{"formula": "C14H14Cu2I2N4", "sg": "#2", "xc": "r2SCAN+rVV10", "exfoliation energy E_exf with the layer frozen at its bulk geometry [meV Å⁻²]": 22.8, "centre-to-centre layer separation in the crystal [Å]": 6.75, "shortest interlayer contact [Å]": 2.31}